{"formula": "Sn6As5P", "sg": "Cm", "xc": "r²SCAN+rVV10", "volume of the unit cell [Å³]": 660.5, "number of atoms in the cell": 24}
{"formula": "trigonal TiCu2F8", "sg": "P-3m1, #164", "xc": "BLYP", "remark": "doubtful", "volume of the unit cell (11 atoms) [Å³]": 140.9}
{"formula": "orthorhombic Cs2ZnGe3Te8", "sg": "P212121, #19", "xc": "AM05", "volume of the unit cell [Å³]": 2145, "number of formula units Z": 4}
{"formula": "tetragonal BaAuIn3", "sg": "I4mm, #107", "xc": "r²SCAN+rVV10", "volume of the unit cell (10 atoms) [Å³]": 272.8}
{"formula": "tetragonal CuCo2Sn", "sg": "P4/mmm, #123", "xc": "vdW-DF2", "volume of the unit cell (4 atoms) [Å³]": 57.83}
{"formula": "LuYGeAs", "sg": "R3m", "xc": "r²SCAN+rVV10", "volume of the unit cell (hexagonal axes, 12 atoms) [Å³]": 284.6}
{"formula": "monoclinic Li11Ga3", "sg": "P2/m, #10", "xc": "PBE", "volume of the unit cell (Z = 1) [Å³]": 231.1}
{"formula": "Rb3Ag3F13", "sg": "P1", "xc": "r2SCAN", "volume of the unit cell [Å³]": 339.2, "number of atoms in the cell": 19}
{"formula": "cubic calcium silicofluoride (CaSiF6)", "sg": "Fm-3m, #225", "xc": "AM05", "volume of the unit cell [Å³]": 494.0, "number of atoms in the cell": 32}
{"formula": "tetragonal Rb3NaGe4", "sg": "P-4m2, #115", "xc": "r2SCAN", "volume of the unit cell (8 atoms) [Å³]": 298.3}
{"formula": "hexagonal Zn2PBr", "sg": "P-6m2, #187", "xc": "revTPSS", "volume of the unit cell [Å³]": 85.54, "number of atoms in the cell": 4}
{"formula": "tetragonal Nb5WCo4", "sg": "P4/mmm, #123", "xc": "HSE06", "volume of the unit cell [Å³]": 144.3, "number of atoms in the cell": 10}